Simulation summary

Mg3MoO6 in R3 / AFQMC on cohesion (against r2SCAN) / AFQMC correction to the cohesive energy -0.06 eV/atom